First-principles data

CuPdO2 (111) (space group No. 53) by r2SCAN => valence band maximum below the vacuum level 5.5 eV
Re2SSe2Te (space group No. 2), isolated sheet, 1 ML by LDA => valence band maximum below the vacuum level 5.3 eV